Calculated properties

Cs₁₈Ti₄O₁₇ [P1̄, no. 2] by MS2 → volume of the unit cell 1007 Å³, number of formula units Z 1
LaPt [P6₃/mmc, no. 194] by r2SCAN → volume of the unit cell 106.4 Å³, number of formula units Z 2